{"compound": "SnNi₂Zr₂", "space_group": "P4₂/mnm", "method": "DFT (r2SCAN)", "EFG Vzz (Ni) [×10²¹ V/m²]": -2.46, "(Vxx − Vyy)/Vzz at the Ni site": 0.01, "unsigned quadrupole coupling constant (QCC) of Ni [MHz]": 9.63, "maximum nickel nuclear quadrupole resonance (NQR) frequency [MHz]": 4.81, "EFG Vzz (Sn) [×10²¹ V/m²]": 11.8, "(Vxx − Vyy)/Vzz at the Sn site": 0.00}
{"compound": "ScAgSb2", "space_group": "P4/nmm", "method": "DFT (r2SCAN)", "EFG Vzz (Sc) [×10²¹ V/m²]": 1.01, "(Vxx − Vyy)/Vzz at the Sc site": 0.00, "unsigned quadrupole coupling constant (QCC) of Sc [MHz]": 5.40, "maximum scandium nuclear quadrupole resonance (NQR) frequency [MHz]": 1.16, "EFG Vzz (Ag) [×10²¹ V/m²]": 0.86, "(Vxx − Vyy)/Vzz at the Ag site": 0.00}
{"compound": "TlSeO3", "space_group": "P21/c", "method": "DFT (r2SCAN)", "EFG Vzz (Se) [×10²¹ V/m²]": -34.9, "(Vxx − Vyy)/Vzz at the Se site": 0.05}
{"compound": "BeCaKF₅", "space_group": "C2/c", "method": "DFT (r2SCAN)", "EFG Vzz (K) [×10²¹ V/m²]": -3.90, "(Vxx − Vyy)/Vzz at the K site": 0.80, "unsigned quadrupole coupling constant (QCC) of K [MHz]": 5.69, "maximum potassium nuclear quadrupole resonance (NQR) frequency [MHz]": 3.13, "EFG Vzz (Ca) [×10²¹ V/m²]": -5.24, "(Vxx − Vyy)/Vzz at the Ca site": 0.54}